| compound | space group | system | theory | calculated smallest direct gap [eV] |
|---|---|---|---|---|
| B$_{3}$N$_{2}$As | I-4m2, No. 119 | (001) biaxial strain, ε = +1.6% | HSE | 2.005 |